DFT results

Ho2RhSi3 [P6_3/mmc] | r²SCAN | B_0: 116 GPa
YTiIr2Al [I-4m2] | r²SCAN | B_0: 154 GPa
Y2Ga3Al3 [R-3m] | r²SCAN | B_0: 72 GPa
BiNiCrO5 [P-1] | r2SCAN+U | B_0: 70 GPa
beryllium metaphosphate (BeP2O6) [P2_1/c] | r²SCAN | B_0: 50 GPa
Ba2Sr2Ca3 [P-1] | r²SCAN | B_0: 12 GPa
HgGaSbTe [R3m] | r2SCAN+rVV10 | B_0: 48 GPa
Th2Zn17-type Sm2Zn17 | r²SCAN | B_0: 94 GPa
La3CuO6 [P2/m] | r²SCAN | B_0: 130 GPa
NH4FePO4·H2O [Pc] | r2SCAN+U+rVV10 | B_0: 55 GPa
SrPd6As4 [P-6m2] | r²SCAN | B_0: 128 GPa
Na2UO4 [P2/m] | r2SCAN+rVV10 | B_0: 46 GPa
Rb2In2SiGe3O12 [P1] | SevenNet-0 (machine-learned potential) | B_0: 87 GPa
zinc-blende AlP [F-43m] | rVV10 | B_0: 81 GPa; vs experiment: bulk modulus = 95 GPa
Fe4PdPt3 [Pmmm] | r²SCAN | B_0: 207 GPa
MgNiRh [Imma] | r²SCAN | B_0: 154 GPa